Simulation summary

Crystal	Symmetry	Functional	Remark	Result
Hg2GeTe4	I-4	r²SCAN+rVV10	-	total spin moment 0.00 μB/formula unit
Nb3MoMnBeSi2	C2/m	r2SCAN	-	total magnetic moment 0.00 μB/formula unit
rubidium hexafluoroiridate(V) (RbIrF6)	R-3m	SCAN+rVV10	-	total spin moment per formula unit 0.00 μB
SrSn2	P63/mmc	r²SCAN+rVV10	-	magnetic moment per formula unit 0.00 μB
CaBeCl4 (calcium beryllium chloride)	I4_1/a	PBE0	-	magnetic moment per formula unit 0.00 μB
Mn3CrSe6 (manganese chromium selenide)	R3	r2SCAN	-	magnetic moment per formula unit 15.0 μB
intermetallic Fe3Co2Ni	P-3m1	AM05	-	magnetic moment per formula unit 12.68 μB
BaS2O3	P2_1/m	r²SCAN+rVV10	-	magnetic moment per formula unit 0.00 μB
MnAl5	I4/mcm	r2SCAN	-	net moment per formula unit 0.00 μB
CaHgSi2P4	I-4	r2SCAN	-	total spin moment 0.00 μB per formula unit
Ca3Mn2Si4O14	C2/c	r²SCAN+U	-	magnetic moment 8.00 μB/formula unit
RbPaF6 (rubidium protactinium fluoride)	Cmme	r²SCAN+rVV10	-	total spin moment per formula unit 0.00 μB
RbCu2NbTe4 (rubidium copper niobium telluride)	Ama2	r²SCAN+rVV10	-	magnetic moment per formula unit 0.00 μB
NiMnRh2O6 (nickel manganese rhodium oxide)	R3	r²SCAN+U	-	total magnetic moment per formula unit 1.0 μB
Ti2Mn2VFeAl2	P-4m2	optB86b-vdW	doubtful; another spin order may be lower	total magnetic moment 5.32 μB/formula unit
Sn2Te3 (tin telluride)	Pnma	HSE06	-	magnetic moment 0.00 μB/formula unit
Li3CeBi2	P-3m1	r2SCAN	other calculations of this phase find no net moment	net moment per formula unit 1.00 μB
BaTiSeS2	C222_1	HSE06	-	total spin moment per formula unit 0.00 μB
sodium yttrium chloride (Na3YCl6)	R-3	r²SCAN+rVV10	-	total magnetic moment 0.00 μB per formula unit
intermetallic ZrNbAl	P2/m	r2SCAN	-	net magnetic moment 0.00 μB/formula unit
SrEuCuO4 (strontium europium copper oxide)	I4mm	HSEsol	another spin order may be lower	magnetic moment per formula unit 5.50 μB
Bi25FeO39 (bismuth iron oxide)	P1	r²SCAN+U	-	total magnetic moment 5.00 μB per formula unit
intermetallic CrCo5Cu2	I4/mmm	PBEsol	doubtful; another spin order may be lower	total magnetic moment 4.02 μB per formula unit
TaSbO4	P2_1/c	HSE06	-	magnetic moment per formula unit 0.00 μB
Bi2MgTe4	R-3m	HSE06+D3	-	total magnetic moment 0.00 μB/formula unit
DyB3O6	C2/c	r²SCAN+rVV10	4f moments left out	magnetic moment 0.00 μB/formula unit
Ti2Sn2F15 (titanium tin fluoride)	P1	r²SCAN+U+rVV10	-	total spin moment 0.00 μB/formula unit
Sr5CoP4 (strontium cobalt phosphide)	Cmmm	r2SCAN	-	net magnetic moment 0.00 μB per formula unit
intermetallic Fe4Co3Ni	P4/mmm	PBE	-	net magnetic moment 17.22 μB/formula unit
CaI2·H2O	Imm2	r²SCAN+rVV10	-	total magnetic moment 0.00 μB per formula unit
Y4FeAs4O	I4mm	r²SCAN+rVV10	the magnetic order is undecided	net moment 0.00 μB/formula unit
Cs2KMnF6 (cesium potassium manganese fluoride)	Fm-3m	LAK	-	total spin moment 4.0 μB per formula unit